First-principles data

| Compound | Space group | Method | Result |
|---|---|---|---|
| Cu2CaF11 | I4/mcm | r²SCAN + spin-orbit coupling | magnetocrystalline anisotropy constant -0.066 MJ/m³; magnetocrystalline energy -0.039 meV per magnetic atom |
| Au2Pd3Mn3 | Pmmm | r²SCAN + spin-orbit coupling | magnetocrystalline anisotropy constant 0.40 MJ/m³; magnetocrystalline energy 0.10 meV per magnetic atom; anisotropy field B_a 2.1 T; magnetic hardness parameter 1.52; upper bound on (BH)_max 43 kJ/m³; magnetic polarization J (spin only) 0.46 T |
| ZnMnTeO6 | P-31c | r²SCAN + spin-orbit coupling | magnetocrystalline anisotropy constant 0.18 MJ/m³; magnetocrystalline energy 0.11 meV per magnetic atom |
| Fe9ZrMg2 | R-3m | r²SCAN + spin-orbit coupling | magnetocrystalline anisotropy constant -1.30 MJ/m³; magnetocrystalline energy -0.15 meV per magnetic atom; magnetic polarization J (spin only) 1.46 T |
| VCuS2 | P63/mmc | r²SCAN + spin-orbit coupling | magnetocrystalline anisotropy constant -0.044 MJ/m³; magnetocrystalline energy -0.018 meV per magnetic atom |
| MnYF5 | C2/c | r²SCAN + spin-orbit coupling | magnetocrystalline anisotropy constant 0.015 MJ/m³; magnetocrystalline energy 0.0099 meV per magnetic atom |
| FeBiSr2O6 | P21/c | r²SCAN + spin-orbit coupling | magnetocrystalline anisotropy constant 0.0085 MJ/m³; magnetocrystalline energy 0.0070 meV per magnetic atom |
| K3Mn2GeCl9 | P-3m1 | r²SCAN + spin-orbit coupling | magnetocrystalline anisotropy constant -0.0078 MJ/m³; magnetocrystalline energy -0.0094 meV per magnetic atom |
| Al3FeHf2 | R-3m | r²SCAN + spin-orbit coupling | magnetocrystalline anisotropy constant -3.18 MJ/m³; magnetocrystalline energy -2.0 meV per magnetic atom; magnetic polarization J (spin only) 0.22 T |
| IrCo5Fe2 | I4/mmm | r²SCAN + spin-orbit coupling | magnetocrystalline anisotropy constant 2.71 MJ/m³; magnetocrystalline energy 0.23 meV per magnetic atom; anisotropy field B_a 3.4 T; magnetic hardness parameter 0.91; upper bound on (BH)_max 818 kJ/m³; magnetic polarization J (spin only) 2.03 T |
| AuPdNi | Cmcm | r²SCAN + spin-orbit coupling | magnetocrystalline anisotropy constant 0.27 MJ/m³; magnetocrystalline energy 0.074 meV per magnetic atom; anisotropy field B_a 2.6 T; magnetic hardness parameter 2.22; upper bound on (BH)_max 14 kJ/m³; magnetic polarization J (spin only) 0.26 T |
| CrIn2ZnF6 | I4/mmm | r²SCAN + spin-orbit coupling | magnetocrystalline anisotropy constant 0.42 MJ/m³; magnetocrystalline energy 0.38 meV per magnetic atom; anisotropy field B_a 3.3 T; magnetic hardness parameter 2.29; upper bound on (BH)_max 20 kJ/m³; magnetic polarization J (spin only) 0.32 T |
| Ir5Ni | Cmmm | r²SCAN + spin-orbit coupling | magnetocrystalline anisotropy constant 0.054 MJ/m³; magnetocrystalline energy 0.028 meV per magnetic atom; magnetic polarization J (spin only) 0.19 T |
| MgMn2(PO4)2F2 | P1 | r²SCAN + spin-orbit coupling | magnetocrystalline anisotropy constant 0.45 MJ/m³; magnetocrystalline energy 0.25 meV per magnetic atom; anisotropy field B_a 2.1 T; magnetic hardness parameter 1.43; upper bound on (BH)_max 55 kJ/m³; magnetic polarization J (spin only) 0.53 T |
| Fe2CoP | I-4 | r²SCAN + spin-orbit coupling | magnetocrystalline anisotropy constant -0.39 MJ/m³; magnetocrystalline energy -0.036 meV per magnetic atom; magnetic polarization J (spin only) 1.58 T |
| Al2PtFe | P4/mmm | r²SCAN + spin-orbit coupling | magnetocrystalline anisotropy constant -6.27 MJ/m³; magnetocrystalline energy -2.1 meV per magnetic atom; magnetic polarization J (spin only) 0.44 T |